- Heusler ScPt2In: DFT-r2SCAN unit cell volume (Z = 4) 280.6 Å³, volume per atom 17.54 Å³
- chalcopyrite MgGeAs2: DFT-r2SCAN unit cell volume (16 atoms) 394.3 Å³
- PdNi (space group P-6m2): PET-OMat-S (machine-learned potential) unit cell volume 26.62 Å³, number of formula units Z 1, volume per atom 13.31 Å³
- L10 TiGa (space group P4/mmm): DFT-r2SCAN unit cell volume 30.87 Å³, number of formula units Z 1, volume per atom 15.43 Å³
- Pb4CdS3Te2 (space group C2/m): SevenNet-0 (machine-learned potential) unit cell volume 572.7 Å³, number of formula units Z 2, volume per atom 28.63 Å³
- ε-TaN (space group P-62m): DFT-PBE unit cell volume 69.03 Å³, number of formula units Z 3, volume per atom 11.51 Å³
- stannite Cu2HgSiTe4 (space group I-42m): DFT-PBEsol unit cell volume (16 atoms) 437.1 Å³, volume per atom 27.32 Å³
- MgSc2N (space group R-3m): vdW-DF3-opt1 unit cell volume (hexagonal axes, 12 atoms) 206.9 Å³, volume per atom 17.24 Å³
- HfTe5 (space group Cmcm): vdW-DF-cx unit cell volume (Z = 4) 779.5 Å³
- Ba4TeSI2 (space group P2/m): DFT-r2SCAN unit cell volume (Z = 1) 324.5 Å³, volume per atom 40.57 Å³
- Sc8MgZn3Ga4 (space group Pm-3m): PET-OMat-S (machine-learned potential) unit cell volume 307.0 Å³, number of formula units Z 1, volume per atom 19.19 Å³
- Mg2RhAl (space group P63/mmc): PET-OMat-S (machine-learned potential) unit cell volume 142.3 Å³, number of formula units Z 2
- GeSiN2O (space group Cm): SevenNet-0+D3(BJ) (machine-learned potential) unit cell volume (20 atoms) 255.2 Å³
- GeTe3 (space group P4/mmm): DFT-r2SCAN unit cell volume (Z = 1) 119.7 Å³, volume per atom 29.92 Å³
- K3Cu4S4 (space group C2/m): r²SCAN+rVV10 unit cell volume 453.9 Å³, number of atoms in the cell 22
- Mg4PbSiO8 (space group P3m1): DFT-HSE06 unit cell volume 161.3 Å³, number of atoms in the cell 14